Simulation summary

- cubic Cs6OTe2 (space group Fm-3m), element: Cs: PET-OMAD, harmonic (on a structure that the potential relaxed and DFT didn't) ratio of the lowest phonon gap's upper edge to its lower (1 if there is no gap) by a learned potential 1.17, zero-point energy by a learned potential 13.6 meV per atom, vibrational entropy at 298 K by a learned potential 511.2 J/(mol K), harmonic heat capacity at 298 K by a learned potential 220.5 J/(mol K), mean frequency of Cs's vibrations by a learned potential 54 cm⁻¹, root-mean-square displacement of Cs along one axis at 298 K by a learned potential 0.189 Å
- monoclinic As4Au3La3 (space group C2/m): PET-MAD, harmonic, on a structure that the potential relaxed and DFT didn't ratio of the lowest phonon gap's upper edge to its lower (1 if there is no gap) by a learned potential 1.13, zero-point energy by a learned potential 19.9 meV per atom, vibrational entropy at 298 K by a learned potential 444 J/(mol K)
- tetragonal H2Nb3Sn (space group P42/mmc), element: H: a learned potential, harmonic, on a structure that the potential relaxed and DFT didn't ratio of the lowest phonon gap's upper edge to its lower (1 if there is no gap) by a learned potential 3.77, zero-point energy by a learned potential 102.2 meV per atom, vibrational entropy at 298 K by a learned potential 130.8 J/(mol K), mean frequency of H's vibrations by a learned potential 1310 cm⁻¹, root-mean-square displacement of H along one axis at 298 K by a learned potential 0.125 Å
- PtSi2As2 (space group P21): a learned potential, harmonic, on a structure that the potential relaxed and DFT didn't ratio of the lowest phonon gap's upper edge to its lower (1 if there is no gap) by a learned potential 1.27, zero-point energy by a learned potential 46.3 meV per atom, vibrational entropy at 298 K by a learned potential 127.0 J/(mol K)